First-principles data

At the hybrid DFT (HSE06) level, Ga5Al2SbAs6 (R3m) (+3% uniaxial strain along [11-20]) shows a calculated bandgap of 0.38 eV.

At the hybrid DFT (HSE06) level, KU2(PO4)3 (R-3c) shows a calculated bandgap of 3.31 eV.